Computed values

r²SCAN run on Hg2Ta2O7 [Fd-3m] finished: mean atomic volume = 13.1 Å^3/atom
r²SCAN run on Nb3Ge [P42/n] finished: ρλ along the worst axis = 32.6 ×10⁻¹⁶ Ω m²
r2SCAN+U run on copper chromium oxide CuCr2O6 [#2] finished: valence-band effective DOS at room temperature = 6.7e+19 cm⁻³, splitting between the top valence band and the next same-spin band = 0.28 eV, absolute VBM↑–VBM↓ separation = 0.74 eV
r²SCAN run on Ag23F8NaS8 [#1] finished: formation energy from the elements = -0.63 eV atom⁻¹